At the r²SCAN level, Ho5Ir3 (P63/mcm) shows an imaginary dielectric function ε2 (interband only) at 3 eV of 16 and an imaginary dielectric function ε2 (interband only) at 5 eV of 6.5.